First-principles data

Th3Ni (space group No. 63) / r²SCAN+rVV10 / unit cell volume (Z = 4) 423.7 Å³
FrRb3Br4 (space group No. 65) / r²SCAN+D3(BJ)+SOC / unit cell volume 688.9 Å³ / number of atoms in the cell 16
SrYF5 (space group No. 71) / PET-MAD-S 1.6 (machine-learned potential) / unit cell volume 275.8 Å³ / number of formula units Z 2
barium zirconate (space group No. 140) / DFT (r2SCAN) / unit cell volume (20 atoms) 297.3 Å³
Ag4Ge2S4TeSe (space group Cm) / PET-MAD-S 1.6 (machine-learned potential) / unit cell volume 586.2 Å³ / number of atoms in the cell 24
Ni2WO6 (space group No. 147) / r²SCAN+U / unit cell volume (36 atoms) 473.4 Å³ / volume per atom 13.15 Å³
Co2Hf3Si4 (space group No. 12) / DFT (PBEsol) / unit cell volume 263.8 Å³ / number of formula units Z 2 / volume per atom 14.65 Å³
Zn2Ge2AsP3 (space group No. 5) / r²SCANh / unit cell volume 327.2 Å³ / number of formula units Z 2 / volume per atom 20.45 Å³
AuSb4 (space group Ccce) / MACE-MPA-0 (machine-learned potential) / unit cell volume 545.6 Å³ / number of formula units Z 4 / volume per atom 27.28 Å³
barium hexafluorosilicate (space group No. 166) / DFT (r2SCAN) / unit cell volume (hexagonal axes) 313.2 Å³ / number of atoms in the cell 24
MgCdGa4O8 (space group No. 216) / SevenNet-l3i5 (machine-learned potential) / unit cell volume (56 atoms) 639.2 Å³
Co3AsP (space group P21/m) / r²SCAN+rVV10 / unit cell volume 954.4 Å³ / number of formula units Z 16
SrTiIrIn (space group No. 216) / PET-OMat-S (machine-learned potential) / unit cell volume (Z = 4) 321.6 Å³
CsInH2 (space group No. 63) / DFT (r2SCAN) / unit cell volume 425.0 Å³ / number of formula units Z 4 / volume per atom 26.56 Å³
Ca2Cu2Si (space group I4/mmm) / DFT (r2SCAN) / unit cell volume 205.8 Å³ / number of formula units Z 2
MgPt (space group P213) / EAM (force field) / unit cell volume 143.8 Å³ / number of atoms in the cell 8